DFT results

At the MACE-MPA-0 (machine-learned potential) level, HfWTiO6 (space group #44) shows a volume of the conventional unit cell of 186.5 Å³ and a number of formula units Z of 2. At the LDA level, Sb2S3 (space group R-3m) shows a volume of the conventional unit cell (hexagonal axes, Z = 3) of 340.2 Å³. At the LAK level, HfZrO4 (space group #88) shows a volume of the conventional unit cell (24 atoms) of 275.2 Å³. At the LDA level, Sr2AuZn (space group R3m) shows a volume of the conventional unit cell (hexagonal axes) of 385.1 Å³, a number of atoms in the cell of 12 and a volume per atom of 32.09 Å³.